Task: estimate the r2SCAN meta-GGA result for Ru2NbIn [Fm-3m].
Answer: reflectance (450 nm) 67 %, reflectance (550 nm) 56 %, reflectance (633 nm) 56 % and reflectance (650 nm) 56 %

Q: What does r2SCAN meta-GGA give for Y3Ni7Cu2 [R-3m]?
A: The reflectance (450 nm) is 56 %, the reflectance (550 nm) is 58 %, the reflectance (633 nm) is 62 % and the reflectance (650 nm) is 64 %.